DFT results

HSE06 + SOC run on Sr2Sn(Se4)(OH)6·6H2O [P-1] finished: Seebeck coefficient at zero doping and T = 900 K = -644 uV/K
HSE06 + SOC run on BaN2Ti [P4/nmm] finished: Seebeck coefficient at zero doping and T = 900 K = -375 uV/K
r²SCAN + SOC run on AsBSi2 [I-42d] (remark: The undoped crystal's own electrons and holes change the coefficient by 10 μV/K or more up to 10¹⁸ per cm³ at 300 K, up to 10¹⁹ at 600 K and up to 10²⁰ at 900 K, and the second set's often at heavier doping and lower temperature too. Those values hang on the gap, and on giving electrons and holes the same relaxation time. r2SCAN usually makes a gap too narrow. HSE06 gives these bands a gap of 0.58 eV) finished: Seebeck coefficient at zero doping and T = 300 K = -71 uV/K, Seebeck coefficient at zero doping and T = 600 K = -27 uV/K, Seebeck coefficient at zero doping and T = 900 K = -2 uV/K
r²SCAN + SOC run on CdCu2S3SeSn [Cm] (remark: The undoped crystal's own electrons and holes change the coefficient by 10 μV/K or more up to 10¹⁸ per cm³ at 300 K, up to 10¹⁹ at 600 K and up to 10²⁰ at 900 K, and the second set's often at heavier doping and lower temperature too. Those values, of which some even have their sign reversed, hang on the gap, and on giving electrons and holes the same relaxation time. r2SCAN usually makes a gap too narrow. HSE06 gives these bands a gap of 0.97 eV) finished: Seebeck coefficient at zero doping and T = 300 K = -278 uV/K, Seebeck coefficient at zero doping and T = 600 K = -128 uV/K, Seebeck coefficient at zero doping and T = 900 K = -87 uV/K
r²SCAN + SOC run on Ba4OP2 [Cmce] (remark: The undoped crystal's own electrons and holes change the coefficient by 10 μV/K or more up to 10¹⁸ per cm³ at 900 K, and the second set's often at heavier doping and lower temperature too. Those values hang on the gap, and on giving electrons and holes the same relaxation time. r2SCAN usually makes a gap too narrow. HSE06 gives these bands a gap of 1.58 eV) finished: intrinsic Seebeck coefficient along the a axis at 900 K = -503 uV/K, Seebeck coefficient S_c of the undoped material at 900 K = -475 uV/K
HSE06 + SOC run on InSr [Fdd2] finished: Seebeck coefficient at zero doping and T = 300 K = -40 uV/K, Seebeck coefficient at zero doping and T = 600 K = -65 uV/K, Seebeck coefficient at zero doping and T = 900 K = -71 uV/K
r²SCAN + SOC run on tin triphosphide [R-3m] (remark: The undoped crystal's own electrons and holes change the coefficient by 10 μV/K or more up to 10²¹ per cm³ at 300 K, up to 10²¹ at 600 K and up to 10²¹ at 900 K, and the second set's often at heavier doping and lower temperature too. Those values hang on the overlap, and on giving electrons and holes the same relaxation time. r2SCAN can close a real gap. HSE06 gives these bands no gap) finished: intrinsic Seebeck coefficient along the a axis at 300 K = 5 uV/K, intrinsic Seebeck coefficient along the a axis at 600 K = 9 uV/K, intrinsic Seebeck coefficient along the a axis at 900 K = 12 uV/K, Seebeck coefficient S_c of the undoped material at 300 K = 1 uV/K, Seebeck coefficient S_c of the undoped material at 600 K = 3 uV/K, Seebeck coefficient S_c of the undoped material at 900 K = 5 uV/K
r²SCAN + SOC run on MgCd4Te5 [R3m] finished: Seebeck coefficient at zero doping and T = 600 K = -722 uV/K, Seebeck coefficient at zero doping and T = 900 K = -492 uV/K
r²SCAN + SOC run on N2SSr4 [Cmcm] (remark: The undoped crystal's own electrons and holes change the coefficient by 10 μV/K or more up to 10¹⁹ per cm³ at 900 K, and the second set's often at heavier doping and lower temperature too. Those values, of which some even have their sign reversed, hang on the gap, and on giving electrons and holes the same relaxation time. r2SCAN usually makes a gap too narrow. HSE06 gives these bands a gap of 1.32 eV) finished: intrinsic Seebeck coefficient along the a axis at 600 K = -249 uV/K, intrinsic Seebeck coefficient along the a axis at 900 K = -256 uV/K, undoped b-axis Seebeck coefficient at 600 K = -585 uV/K, undoped b-axis Seebeck coefficient at 900 K = -421 uV/K, Seebeck coefficient S_c of the undoped material at 600 K = -704 uV/K, Seebeck coefficient S_c of the undoped material at 900 K = -506 uV/K
HSE06 + SOC run on Pb2Te3 [C2/c] finished: intrinsic Seebeck coefficient along the direction of highest electrical conductivity at 300 K = 195 uV/K, intrinsic Seebeck coefficient along the direction of highest electrical conductivity at 600 K = 129 uV/K, intrinsic Seebeck coefficient along the direction of highest electrical conductivity at 900 K = 104 uV/K, intrinsic Seebeck coefficient along the second most conductive axis at 300 K = -458 uV/K, intrinsic Seebeck coefficient along the second most conductive axis at 600 K = -200 uV/K, intrinsic Seebeck coefficient along the second most conductive axis at 900 K = -108 uV/K
r²SCAN + SOC run on BiCuO8W2 [P-1] (remark: The undoped crystal's own electrons and holes change the coefficient by 10 μV/K or more up to 10¹⁸ per cm³ at 600 K and up to 10¹⁹ at 900 K, and the second set's often at heavier doping and lower temperature too. Those values, of which some even have their sign reversed, hang on the gap, and on giving electrons and holes the same relaxation time. r2SCAN usually makes a gap too narrow. HSE06 gives these bands a gap of 1.81 eV; The holes are so heavy that they may hop rather than move in bands, which the calculation assumes) finished: Seebeck coefficient at zero doping and T = 600 K = -599 uV/K, Seebeck coefficient at zero doping and T = 900 K = -426 uV/K
HSE06 + SOC run on Cu2HgSiTe3S [Cm] finished: Seebeck coefficient at zero doping and T = 600 K = -195 uV/K, Seebeck coefficient at zero doping and T = 900 K = -169 uV/K